Computed values

With r2SCAN+rVV10, we obtain for Hf₂ZrSe₆ (C2/m) a me*[010] of 0.30 m_e, an effective electron mass at 32° to the ab-plane normal of 0.42 m_e and a conduction-band effective mass at 10° from [101̄] of 0.86 m_e.